Calculated properties

| crystal | space group | system | functional | remark | result |
|---|---|---|---|---|---|
| monoclinic ZrO2 | P2_1/c | pair made of Sr substituting for Zr and an O vacancy defect (SrZr–VO) | r²SCAN | the host may rearrange around Sr_Zr–v_O(+2); the host may rearrange around Sr_Zr(0) | complex binding energy for Sr(Zr)^{×} + Vac(O)^{••} -> (Sr(Zr)-Vac(O))^{••} (energy released on pairing) 0.93 eV |
| hexagonal La2O3 | - | +1% uniaxial strain along [11-20] | WC | doubtful | harmonic mean of the directional hole effective masses 1.523 m_e |